* Al2 O6 Sr1 Zr1 (I4̄2m, No. 121): DFT-r2SCAN cell volume (Z = 2) 202.8 Å³
* bertrandite Be₄Si₂O₇(OH)₂: PBEsol, at 300 K with vibrations, on the crystal relaxed again in that cell volume 615.4 Å³, number of atoms in the cell 68, volume per atom 9.050 Å³
* BC8 germanium: DFT-PBE cell volume (16 atoms) 352.4 Å³
* Ga1 Lu1 Sn1 (Imma, No. 74): MACE-MPA-0 (machine-learned potential) cell volume (Z = 4) 283.4 Å³
* LiZr2S4 (C2/m): DFT-PBE cell volume (Z = 2) 291.0 Å³
* In4 P1 Sb3 (Cm, No. 8): DFT-PBEsol cell volume 514.0 Å³, number of formula units Z 2
* ordered Mg₀.₈₇₅Zn₀.₁₂₅ (Fm3̄m, No. 225): DFT-r2SCAN cell volume 684.9 Å³, number of atoms in the cell 32
* Ca2 Cd1 Pd2 (Immm, No. 71): DFT-PBE cell volume 232.3 Å³, number of atoms in the cell 10
* Sr2IrO4 (I4/mmm): DFT (LDA) cell volume 184.9 Å³, number of formula units Z 2
* Nb1 Ru2 V1 (P4/mmm, No. 123): MACE-MPA-0 (machine-learned potential) cell volume 59.92 Å³, number of formula units Z 1
* CoNiSi4 (P4/mmm): SevenNet-0 (machine-learned potential) cell volume (Z = 1) 78.55 Å³, volume per atom 13.09 Å³
* Al1 Se4 Ta1 (P6̄m2, No. 187): PBE+D3(BJ) cell volume (12 atoms) 249.6 Å³
* Mg3AsBr3 (Pm): DFT-r2SCAN cell volume 217.7 Å³, number of formula units Z 1
* platinum diarsenide (Pa3̄, No. 205): SevenNet-0 (machine-learned potential) cell volume 222.5 Å³, number of atoms in the cell 12, volume per atom 18.54 Å³
* magnesium metagermanate (C2/m, No. 12): MACE-MPA-0 (machine-learned potential) cell volume 226.7 Å³, number of atoms in the cell 20
* ordered W₀.₅Mo₀.₅N (Imm2, No. 44): PET-MAD-S 1.6 (machine-learned potential) cell volume (16 atoms) 161.7 Å³